CdZn5Se4S2 (#157)
functional: Stillinger-Weber (force field)
unit-cell volume (12 atoms): 270.6 Å³

Pd5Pt (#123)
functional: PBEsol
volume of the unit cell (Z = 1): 87.73 Å³

MoGe3P5 (#129)
functional: r²SCAN+rVV10
cell volume: 295.0 Å³
number of formula units Z: 2

Ba2AgAu4Sb3 (#115)
functional: r2SCAN
conventional cell volume (Z = 1): 260.0 Å³

BiVC2 (#156)
functional: PBE+D3(BJ)
volume of the conventional unit cell: 122.6 Å³
number of atoms in the cell: 8
volume per atom: 15.32 Å³

Nb4W2CoAl (#166)
functional: r2SCAN
unit cell volume (hexagonal axes, Z = 3): 393.9 Å³

BaSnF6 (R-3m)
functional: r2SCAN
unit-cell volume (hexagonal axes): 362.2 Å³
number of formula units Z: 3

Cu2HgSnS2Te2 (Fmm2)
functional: r2SCAN
conventional cell volume (Z = 4): 821.1 Å³

Si2C3 (#74)
functional: r²SCAN+D3(BJ)-ATM
conventional cell volume (Z = 4): 221.5 Å³
volume per atom: 11.07 Å³

V2GaO6 (#12)
functional: r2SCAN
unit cell volume: 189.4 Å³
number of formula units Z: 2
volume per atom: 10.52 Å³

KNaCuP (#11)
functional: r2SCAN
unit cell volume (8 atoms): 181.3 Å³

Nb8Ru (#139)
functional: r2SCAN
volume of the unit cell: 313.0 Å³
number of formula units Z: 2

Cs2NiO3 (#63)
functional: r²SCAN+rVV10
volume of the conventional unit cell: 516.0 Å³
number of formula units Z: 4

Ti4NbMo3N4 (I4mm)
functional: PBEsol
unit cell volume: 283.8 Å³
number of formula units Z: 2

MgCoF5 (C2/c)
functional: r²SCAN+U
unit cell volume: 334.9 Å³
number of formula units Z: 4
volume per atom: 11.96 Å³

CuBSSe (#9)
functional: r2SCAN
unit-cell volume (Z = 4): 246.6 Å³
volume per atom: 15.41 Å³

Ta4AlC2As (P-6m2)
functional: r2SCAN
unit cell volume (8 atoms): 114.3 Å³

Y2Ru3Rh (R-3m)
functional: r2SCAN
unit cell volume (hexagonal axes): 317.3 Å³
number of formula units Z: 3

Sc2Ti2Sn2O (#139)
functional: r2SCAN
conventional cell volume: 260.7 Å³
number of atoms in the cell: 14

PbTiS3 (#160)
functional: rev-vdW-DF2
volume of the conventional unit cell (hexagonal axes, 15 atoms): 331.5 Å³
volume per atom: 22.10 Å³

RuFeP4 (P2/m)
functional: HSE06
unit cell volume (6 atoms): 80.03 Å³
volume per atom: 13.34 Å³

Sr2ReCdO6 (#225)
functional: PBEsol
volume of the unit cell: 546.2 Å³
number of atoms in the cell: 40

anti-CdI2-type Ti2O
functional: PBEsol
conventional cell volume (Z = 1): 35.67 Å³

La4Mn3Sb8 (P-4m2)
functional: PBE
conventional cell volume: 413.1 Å³
number of formula units Z: 1
volume per atom: 27.54 Å³

ordered Cd0.125Zn0.875 (#225)
functional: MACE-MPA-0 (machine-learned potential)
volume of the conventional unit cell (32 atoms): 512.9 Å³

NaBa2ReN4 (#11)
functional: r2SCAN
volume of the unit cell: 292.5 Å³
number of atoms in the cell: 16

ZrTa3Zn2 (#42)
functional: HSE06
unit cell volume (24 atoms): 417.3 Å³
volume per atom: 17.39 Å³

LaYGa2O6 (#155)
functional: r2SCAN
unit cell volume (hexagonal axes, 30 atoms): 342.0 Å³

Mg2CdZn2Te5 (I-4m2)
functional: r2SCAN
unit cell volume: 637.7 Å³
number of formula units Z: 2
volume per atom: 31.89 Å³

ZnCoTe2O6 (#14)
functional: MACE-MPA-0 (machine-learned potential)
unit-cell volume (Z = 2): 253.1 Å³

KS8 (#139)
functional: LDA
unit cell volume: 468.7 Å³
number of atoms in the cell: 18

Ga3AlO6 (R3)
functional: PBE
volume of the unit cell (hexagonal axes): 291.6 Å³
number of formula units Z: 3